Ba2AgAuAs2 (P-6m2) by PET-OMat-S (machine-learned potential) → energy of formation -0.86 eV/atom
Na2YAgI2Br4 (P1) by MACE-MPA-0 (machine-learned potential) → energy of formation -1.50 eV/atom
tetragonal Pd4Co (I4/m), moments aligned ferromagnetically by TM (remark: doubtful: it includes the strain energy of another functional's geometry) → energy of formation 0.02 eV/atom
YSiTe3 (P-31m) by r²SCAN+rVV10 → energy of formation -0.90 eV/atom
triclinic C30H36S4 (P-1) by r²SCAN+rVV10 → energy of formation -0.05 eV/atom
tetragonal Ta2BaNa2O7 (I4/mmm) by r²SCAN → energy of formation -2.94 eV/atom
triclinic C12H24CdCl6N4O2 (P-1) by r²SCAN+rVV10 → energy of formation -0.46 eV/atom
monoclinic V2ZnO6 (C2) by HSE → energy of formation -2.22 eV/atom
hexagonal Ga9Fe2La (P6/mmm) by r²SCAN → energy of formation -0.23 eV/atom
triclinic C13H13NOSe (P-1) by r²SCAN+rVV10 → energy of formation -0.08 eV/atom
monoclinic V2WS2Se4 (Cm) by PET-OMAD-S (machine-learned potential) (remark: doubtful: it includes the strain energy of another functional's geometry) → energy of formation -0.79 eV/atom
orthorhombic Sn3Cu6In2Sr4Ge5 (Fmm2) by GGA-PBEsol → energy of formation -0.36 eV/atom
monoclinic NbTaO2Br4I2 (Cm) by HSE06+D3(BJ) → energy of formation -1.56 eV/atom
monoclinic Nb2Se (C2/m) by MACE-MPA-0 (machine-learned potential) → energy of formation -0.54 eV/atom
CaZnSnP2 (P63mc) by r²SCAN+rVV10 → energy of formation -0.69 eV/atom
rhombohedral AuNaF2 (R-3m) by r²SCAN → energy of formation -1.89 eV/atom